Computed values

compound  space group  case  theory  result
MgCu4Zn8  I4/m  -  r2SCAN  Re(ε) at 633 nm -7.8; optical dielectric constant (imaginary part, 633 nm) 28
Hf5TiN6  P2/m  neutral Hf vacancy (site 3 of 3), 24-atom cell, from the pure elements  r2SCAN  E_form 2.28 eV
HgRuF6 (mercury ruthenium fluoride)  P-1  -  HSE06  calculated VBM–CBM gap 2.04 eV
YSc2In3Se6 (yttrium scandium indium selenide)  C2/m  yttrium vacancy, Δμ at the growth limit of lowest defect ΔH_f  r2SCAN+rVV10 with HSE06 band edges  formation energy in the 0 charge state with the Fermi level at the valence band maximum 0.53 eV; formation energy in the -1 charge state with the Fermi level at the valence band maximum 0.53 eV; formation energy in the -2 charge state with the Fermi level at the valence band maximum 0.54 eV; formation energy in the -3 charge state with the Fermi level at the valence band maximum 0.56 eV